{"compound": "Mn2Br3F", "space_group": "C2/m", "method": "hybrid DFT (HSE06)", "computed energy gap [eV]": 4.36}
{"compound": "BaCeAuSe2S", "space_group": "Cmcm", "method": "hybrid DFT (HSE06)", "computed energy gap [eV]": 2.14}
{"compound": "ordered ScSbSe1.5Te1.5", "space_group": "Pm", "system": "at 4 GPa", "method": "HSE06+D3", "computed energy gap [eV]": 0.53}
{"compound": "Pd3Te3Se", "space_group": "Cm", "method": "SG4", "computed energy gap [eV]": 0.00}
{"compound": "Cs3RbPb4Br12", "space_group": "Im-3m", "method": "DD-r²SCANH", "computed energy gap [eV]": 3.03}
{"compound": "MgSe (magnesium selenide)", "space_group": "Cm", "method": "optB88-vdW", "computed energy gap [eV]": 2.61, "experiment": "MgSe (zinc blende, F-43m): band gap 4.05 eV (300 K)"}
{"compound": "ScZn2Sb", "space_group": "I4/mmm", "system": "on the lattice of ScAu2Sb", "method": "DFT (LDA)", "computed energy gap [eV]": 0.00}
{"compound": "Li4PdHfO6", "space_group": "C2", "method": "DFT (r2SCAN)", "computed energy gap [eV]": 2.21}
{"compound": "InMoO4F", "space_group": "C2/m", "method": "GW (G0W0 from r²SCAN)", "computed energy gap [eV]": 6.62}
{"compound": "CsCl-type rubidium bromide", "space_group": "Pm-3m", "method": "hybrid DFT (HSE06)", "computed energy gap [eV]": 5.40, "experiment": "RbBr (NaCl structure, Fm-3m): band gap 7.51 eV"}
{"compound": "C4H11NO2Te", "space_group": "Pmn2_1", "method": "evGW@r²SCAN", "computed energy gap [eV]": 6.46}
{"compound": "spinel tin(IV) nitride", "space_group": "Fd-3m", "system": "on the r2SCAN structure", "method": "DD-r²SCANH with spin-orbit coupling", "computed energy gap [eV]": 1.82, "experiment": "band gap 1.55 eV (γ, spinel)"}